DFT results

* Ti$_{4}$Mo$_{3}$Zn (Pmmm): r²SCAN (remark: metallic, and in good metals electrons carry most of the heat) bulk-to-shear modulus ratio 3.66, longitudinal elastic wave velocity (v$_{l}$) 5.50 km s⁻¹, speed of sound (transverse waves) 2.46 km s⁻¹, mean acoustic wave velocity 2.78 km s⁻¹, Debye temperature (Θ$_{D}$) 331 K, κ$_{ph}$,min 0.93 W m-1 K-1
* β-Cu2P2O7 (C2/m): r²SCAN bulk-to-shear modulus ratio 2.10, longitudinal elastic wave velocity (v$_{l}$) 6.42 km s⁻¹, speed of sound (transverse waves) 3.46 km s⁻¹, mean acoustic wave velocity 3.87 km s⁻¹, Debye temperature (Θ$_{D}$) 517 K, κ$_{ph}$,min 1.5 W m-1 K-1
* CaLaPtCu (Amm2): r²SCAN (remark: metallic, and in good metals electrons carry most of the heat) bulk-to-shear modulus ratio 2.66, longitudinal elastic wave velocity (v$_{l}$) 3.50 km s⁻¹, speed of sound (transverse waves) 1.75 km s⁻¹, mean acoustic wave velocity 1.96 km s⁻¹, Debye temperature (Θ$_{D}$) 202 K, κ$_{ph}$,min 0.46 W m-1 K-1
* Cd$_{2}$SnGeAs$_{4}$ (I$\bar{4}$): r²SCAN+rVV10 bulk-to-shear modulus ratio 2.19, longitudinal elastic wave velocity (v$_{l}$) 4.17 km s⁻¹, speed of sound (transverse waves) 2.22 km s⁻¹, mean acoustic wave velocity 2.48 km s⁻¹, Debye temperature (Θ$_{D}$) 248 K, κ$_{ph}$,min 0.54 W m-1 K-1
* VTe (P4/nmm): r²SCAN+rVV10 bulk-to-shear modulus ratio 1.47, longitudinal elastic wave velocity (v$_{l}$) 2.90 km s⁻¹, speed of sound (transverse waves) 1.73 km s⁻¹, mean acoustic wave velocity 1.92 km s⁻¹, Debye temperature (Θ$_{D}$) 194 K, κ$_{ph}$,min 0.41 W m-1 K-1
* Al1 Cl3 (C2/m): r²SCAN+rVV10 bulk-to-shear modulus ratio 1.68, longitudinal elastic wave velocity (v$_{l}$) 4.15 km s⁻¹, speed of sound (transverse waves) 2.39 km s⁻¹, mean acoustic wave velocity 2.66 km s⁻¹, Debye temperature (Θ$_{D}$) 282 K, κ$_{ph}$,min 0.63 W m-1 K-1
* La15In4Al (P4/mmm): r²SCAN (remark: metallic, and in good metals electrons carry most of the heat) bulk-to-shear modulus ratio 1.69, longitudinal elastic wave velocity (v$_{l}$) 3.16 km s⁻¹, speed of sound (transverse waves) 1.82 km s⁻¹, mean acoustic wave velocity 2.02 km s⁻¹, Debye temperature (Θ$_{D}$) 189 K, κ$_{ph}$,min 0.37 W m-1 K-1
* Mg$_{4}$ZnGa (P4/mmm): r²SCAN (remark: metallic, and in good metals electrons carry most of the heat) bulk-to-shear modulus ratio 2.42, longitudinal elastic wave velocity (v$_{l}$) 4.77 km s⁻¹, speed of sound (transverse waves) 2.46 km s⁻¹, mean acoustic wave velocity 2.75 km s⁻¹, Debye temperature (Θ$_{D}$) 304 K, κ$_{ph}$,min 0.74 W m-1 K-1